Simulation summary

r2SCAN with HSE06 band edges gives Pm on Ti's site in brookite TiO2 (Pbca) a unpaired electrons outside 4f shells (charge +2) of 1, a unpaired electrons outside 4f shells (charge +1) of 0.00 and a unpaired electrons outside 4f shells (charge -1) of 0.00.